r2SCAN+U run on Cu2MgF6 [Pnnm] finished: unit cell volume (18 atoms) = 212.6 Å³
r2SCAN+rVV10 run on B2 Bi3 Cs5 S10 [P2/m, No. 10] finished: volume of the unit cell (Z = 1) = 582.8 Å³
optB88-vdW run on C1 N1 Ta2 [P3m1, No. 156] finished: unit cell volume (Z = 1) = 54.12 Å³
PET-OMAD-S (machine-learned potential) run on Ge2 Si1 [P-3m1, No. 164] finished: volume of the conventional unit cell = 130.4 Å³, number of formula units Z = 2
r2SCAN meta-GGA run on Cs4Hf10Zr4C7O14 [R3] finished: cell volume V (hexagonal axes, Z = 3) = 1887 Å³
r2SCAN+D4 run on Al7SbC32N16H32Br24 [C2, No. 5] finished: volume of the conventional unit cell = 3521 Å³, number of atoms in the cell = 224
r2SCAN meta-GGA run on Fe2 Nb1 Ti3 [P4/mmm, No. 123] finished: unit-cell volume = 85.92 Å³, number of formula units Z = 1
r2SCAN meta-GGA run on O3-lithium titanium disulfide finished: conventional cell volume (hexagonal axes, 12 atoms) = 195.0 Å³